Calculated properties

Mn2H2I7 [P1]
functional: r2SCAN+U+rVV10
E_above_hull: 77 meV per atom
density of states at the Fermi level: 0.18 per eV per atom
Sommerfeld parameter γ from the bare DOS at E$_F$: 4.6 mJ/(mol K²)
density: 4.68 g/cm3
energy of formation including the spin-orbit interaction: -0.377 eV/atom

Ir-Rh-Co-Ni compound IrRh$_2$Co$_2$Ni$_3$ [Fmmm]
functional: PBEsol+DMFT
electronic specific heat coefficient C$_{el}$/T: 85.76 mJ/(mol K²)

Th-Cu compound ThCu$_2$ [P6/mmm]
functional: r2SCAN
constant-volume heat capacity at 50 K: 34.2 J/(mol K)
constant-volume heat capacity at 100 K: 58.2 J/(mol K)
constant-volume heat capacity at 200 K: 69.9 J/(mol K)
constant-volume heat capacity at 298 K: 72.6 J/(mol K)
constant-volume heat capacity at 600 K: 74.4 J/(mol K)
constant-volume heat capacity at 1000 K: 74.7 J/(mol K)

HfPdCuAl [F-43m]
functional: r2SCAN
E_above_hull: 15 meV per atom
atomisation energy per atom: 5.09 eV/atom
density of states at the Fermi level: 0.36 per eV per atom
Sommerfeld parameter γ from the bare DOS at E$_F$: 3.40 mJ/(mol K²)
density: 10.04 g/cm3
energy of formation including the spin-orbit interaction: -0.600 eV/atom

BeCoAlO4 [P4122]
functional: r2SCAN, quasi-harmonic to first order, at constant pressure, with the electrons' part, if any
r2SCAN isobaric heat capacity at room temperature: 108.5 J/(mol K)

V-Al compound V$_3$Al [Cmmm]
functional: PBEsol+DMFT
electronic specific heat coefficient C$_{el}$/T: 15.996 mJ/(mol K²)

Li-Ag-Sn compound Li$_2$AgSn [Fm-3m]
functional: r2SCAN
E_above_hull: 88 meV per atom
atomisation energy per atom: 2.61 eV/atom
density of states at the Fermi level: 0.28 per eV per atom
Sommerfeld parameter γ from the bare DOS at E$_F$: 2.64 mJ/(mol K²)
density: 5.87 g/cm3
energy of formation including the spin-orbit interaction: -0.286 eV/atom

Ru-Ir compound Ru$_2$Ir$_3$ [C2/c]
functional: r2SCAN
E_above_hull: 17 meV per atom
atomisation energy per atom: 6.82 eV/atom
density of states at the Fermi level: 0.92 per eV per atom
Sommerfeld parameter γ from the bare DOS at E$_F$: 10.90 mJ/(mol K²)
density: 18.57 g/cm3
energy of formation including the spin-orbit interaction: -0.037 eV/atom

Ba-Pt-Ga compound BaPt$_2$Ga$_2$ [Fddd]
functional: r2SCAN
E_above_hull: 18 meV per atom
atomisation energy per atom: 4.72 eV/atom
density of states at the Fermi level: 0.26 per eV per atom
Sommerfeld parameter γ from the bare DOS at E$_F$: 3.10 mJ/(mol K²)
density: 9.59 g/cm3
energy of formation including the spin-orbit interaction: -0.875 eV/atom

La$_5$Sn$_2$Sb$_2$ (lanthanum tin antimonide) [Cmce]
functional: r2SCAN+rVV10
E_above_hull: 0.0 meV per atom
atomisation energy per atom: 4.92 eV/atom
density of states at the Fermi level: 0.72 per eV per atom
Sommerfeld parameter γ from the bare DOS at E$_F$: 15.21 mJ/(mol K²)
density: 6.58 g/cm3
energy of formation including the spin-orbit interaction: -1.178 eV/atom

Y-Zn-In compound Y$_2$ZnIn$_3$ [Fmmm]
functional: r2SCAN
E_above_hull: 43 meV per atom
atomisation energy per atom: 3.37 eV/atom
density of states at the Fermi level: 0.43 per eV per atom
Sommerfeld parameter γ from the bare DOS at E$_F$: 6.12 mJ/(mol K²)
density: 6.82 g/cm3

Ba-Rh-Ag compound Ba$_5$Rh$_2$Ag [I4/mcm]
functional: r2SCAN
E_above_hull: 13 meV per atom
atomisation energy per atom: 3.22 eV/atom
density of states at the Fermi level: 0.81 per eV per atom
Sommerfeld parameter γ from the bare DOS at E$_F$: 15.28 mJ/(mol K²)
density: 5.87 g/cm3

InAl$_2$Sb$_3$ (indium aluminum antimonide) [Cc]
functional: r2SCAN+rVV10
constant-volume heat capacity at 50 K: 52.8 J/(mol K)
constant-volume heat capacity at 100 K: 93.0 J/(mol K)
constant-volume heat capacity at 200 K: 128.4 J/(mol K)
constant-volume heat capacity at 298 K: 139.2 J/(mol K)
constant-volume heat capacity at 600 K: 147.0 J/(mol K)
constant-volume heat capacity at 1000 K: 148.8 J/(mol K)

Ir$_{11}$Zn$_6$B$_6$ (iridium zinc boride) [Pmmm]
functional: r2SCAN
E_above_hull: 13 meV per atom
atomisation energy per atom: 5.71 eV/atom
density of states at the Fermi level: 0.18 per eV per atom
Sommerfeld parameter γ from the bare DOS at E$_F$: 9.9 mJ/(mol K²)
density: 15.27 g/cm3
energy of formation including the spin-orbit interaction: -0.286 eV/atom

CaCuP$_4$O$_{12}$ [C2/c]
functional: r2SCAN
constant-volume heat capacity at 50 K: 49 J/(mol K)
constant-volume heat capacity at 100 K: 117 J/(mol K)
constant-volume heat capacity at 200 K: 221 J/(mol K)
constant-volume heat capacity at 298 K: 286 J/(mol K)
constant-volume heat capacity at 600 K: 382 J/(mol K)
constant-volume heat capacity at 1000 K: 421 J/(mol K)

La-Fe-Al compound LaFe$_2$Al [R-3m]
functional: PBEsol+DMFT
electronic specific heat coefficient C$_{el}$/T: 89.40 mJ/(mol K²)

Ba-Pt-Cu compound Ba$_4$PtCu [P2/m]
functional: r2SCAN+rVV10
E_above_hull: 67 meV per atom
atomisation energy per atom: 3.49 eV/atom
density of states at the Fermi level: 0.78 per eV per atom
Sommerfeld parameter γ from the bare DOS at E$_F$: 10.98 mJ/(mol K²)
density: 4.99 g/cm3
energy of formation including the spin-orbit interaction: -0.271 eV/atom

CaSn$_2$Ge (calcium tin germanide) [P4/mmm]
functional: r2SCAN
E_above_hull: 144 meV per atom
atomisation energy per atom: 3.39 eV/atom
density of states at the Fermi level: 0.29 per eV per atom
Sommerfeld parameter γ from the bare DOS at E$_F$: 2.76 mJ/(mol K²)
density: 5.95 g/cm3
energy of formation including the spin-orbit interaction: -0.270 eV/atom

Ti4W2C3P3 [C2/c]
functional: r2SCAN
E_above_hull: 0.0 meV per atom
atomisation energy per atom: 6.54 eV/atom
density of states at the Fermi level: 0.32 per eV per atom
Sommerfeld parameter γ from the bare DOS at E$_F$: 9.0 mJ/(mol K²)
density: 7.63 g/cm3
energy of formation including the spin-orbit interaction: -0.888 eV/atom

Nb$_2$V$_4$C$_3$S$_3$ [C2/c]
functional: r2SCAN
E_above_hull: 114 meV per atom
atomisation energy per atom: 6.14 eV/atom
density of states at the Fermi level: 0.46 per eV per atom
Sommerfeld parameter γ from the bare DOS at E$_F$: 13.0 mJ/(mol K²)
density: 5.88 g/cm3

Y8Ge3BiTe4 [R-3m]
functional: r2SCAN+rVV10
E_above_hull: 3 meV per atom
atomisation energy per atom: 5.15 eV/atom
density of states at the Fermi level: 0.17 per eV per atom
Sommerfeld parameter γ from the bare DOS at E$_F$: 6.2 mJ/(mol K²)
density: 6.08 g/cm3
energy of formation including the spin-orbit interaction: -1.421 eV/atom

CoPtNiSi3 [Pmm2], -3.6% uniaxial strain along [100]
functional: PBEsol+DMFT
electronic specific heat coefficient C$_{el}$/T: 8.760 mJ/(mol K²)

Al$_2$Ti$_5$N$_3$ (aluminum titanium nitride) [R-3m]
functional: r2SCAN
E_above_hull: 9 meV per atom
atomisation energy per atom: 5.92 eV/atom
density of states at the Fermi level: 0.53 per eV per atom
Sommerfeld parameter γ from the bare DOS at E$_F$: 12.4 mJ/(mol K²)
density: 4.51 g/cm3

Mg-Ag-Bi compound Mg$_3$Ag$_2$Bi [P4/mmm]
functional: r2SCAN
E_above_hull: 98 meV per atom
atomisation energy per atom: 2.34 eV/atom
density of states at the Fermi level: 0.27 per eV per atom
Sommerfeld parameter γ from the bare DOS at E$_F$: 3.84 mJ/(mol K²)
density: 6.57 g/cm3
energy of formation including the spin-orbit interaction: -0.138 eV/atom